{"compound": "AgSbF6", "space_group": "R-3", "method": "AK13", "theoretical VBM–CBM gap [eV]": 2.55}